DFT results

1. Ca2MgPt7P3 [I-4m2]: r2SCAN volume-normalized absorption cross section of a small nanosphere in water (400–700 nm) 18 μm²/μm³, volume-normalized absorption cross section of a small nanosphere in water (700–1350 nm) 3.2 μm²/μm³